Computed values

a photovoltaic cell's simulation (drift-diffusion, with HSE06's gap and AMSET on r2SCAN's bands) predicts that ordered In₀.₈Al₀.₂P in I4̄ (light: lamp, lifetime: 1, gap: HSE06, bands: semilocal) has a PCE under the lamp of 27.0 %, a Voc (lamp illumination) of 0.94 V, a short-circuit responsivity under the lamp spectrum of 358 mA/W and a FF (lamp illumination) of 80 %.